Fe3InSn2 in P6/mmm, at 4 GPa by PBEsol+DMFT -> γ 190.20 mJ/(mol K²)
rhombohedral MgTi<sub>2</sub>C in R3m, rhombohedral by PBEsol+DMFT -> γ 7.012 mJ/(mol K²)
trigonal HfNbSi<sub>2</sub>C<sub>4</sub> in P3m1, trigonal, -0.75% isotropic strain within the (0001) plane by PBEsol+DMFT -> γ 8.464 mJ/(mol K²)
tetragonal SrPbHfNbO<sub>6</sub> in P4/nmm, tetragonal, fixed BaPbHfNbO<sub>6</sub> cell by PBEsol+DMFT -> γ 13.53 mJ/(mol K²)
hexagonal TiCo<sub>6</sub>Si<sub>6</sub> in P6/mmm, hexagonal, (10-11) surface plane, 3.6 Å thin film by PBEsol+DMFT -> γ 79.88 mJ/(mol K²)
cubic LaYRhCu in F-43m, cubic, (110) surface plane, 7.4 Å thin film by PBEsol+DMFT -> γ 8.556 mJ/(mol K²)
orthorhombic TaNbN<sub>2</sub> in Pmma, orthorhombic by PBEsol+DMFT -> γ 1.992 mJ/(mol K²)
tetragonal Ti<sub>4</sub>Mn<sub>3</sub>Pd in P4/mmm, tetragonal, +0.8% uniaxial strain parallel to [110] by PBEsol+DMFT -> γ 28.368 mJ/(mol K²)